{"formula": "ordered Mg₀.₅Hg₀.₅S", "sg": "#8", "xc": "r2SCAN", "effective mass of electrons [m_0]": 0.19}
{"formula": "SiCl₄", "sg": "#217", "case": "at 0.5 GPa", "xc": "TASK", "effective mass of electrons [m_0]": 4.08}
{"formula": "YbOCl", "sg": "#166", "case": "-1% axial strain in the [112̄0] direction", "xc": "HSE06+D3", "effective mass of electrons [m_0]": 1.19}
{"formula": "NaHf2N3", "sg": "P-3m1", "xc": "LDA", "effective mass of electrons [m_0]": 0.59}
{"formula": "LiRa₂ReO₆", "sg": "#225", "xc": "r2SCAN", "effective mass of electrons [m_0]": 1.10}
{"formula": "C₇H₇NO₂Se₄", "sg": "#14", "xc": "r2SCAN+D3(BJ)", "remark": "doubtful", "effective mass of electrons [m_0]": 3.20}
{"formula": "Cd3Zn3S2Se4", "sg": "P3m1", "xc": "v2-sregTM", "effective mass of electrons [m_0]": 0.12}
{"formula": "Zn₃SeTe₂", "sg": "#21", "case": "under biaxial strain of -1.5% in the (001) plane", "xc": "GLLB-SC", "effective mass of electrons [m_0]": 0.07}
{"formula": "In3GaTeSe2S", "sg": "P1", "xc": "rev-vdW-DF2", "remark": "doubtful: the gap is so narrow that the bands may be inverted", "effective mass of electrons [m_0]": 0.09}
{"formula": "TmLuCu2O2Se2", "sg": "P4mm", "xc": "r2SCAN", "effective mass of electrons [m_0]": 0.25}
{"formula": "C₃H₉ClSi", "sg": "#11", "case": "at 4 GPa", "xc": "TM", "effective mass of electrons [m_0]": 1.13}
{"formula": "ScCuOTe", "sg": "#129", "xc": "PBEsol", "effective mass of electrons [m_0]": 1.51}
{"formula": "Ba3Zn5Sc2O11", "sg": "F-43m", "xc": "r2SCAN", "effective mass of electrons [m_0]": 0.47}
{"formula": "C₁₆H₆S₆", "sg": "#15", "case": "at 1.5 GPa", "xc": "r2SCAN+D3(BJ)-ATM", "effective mass of electrons [m_0]": 2.47}
{"formula": "Ca₆P₃N", "sg": "#148", "xc": "r2SCAN+rVV10", "effective mass of electrons [m_0]": 0.32}
{"formula": "BaHgSe2", "sg": "Amm2", "xc": "r2SCAN", "effective mass of electrons [m_0]": 0.44}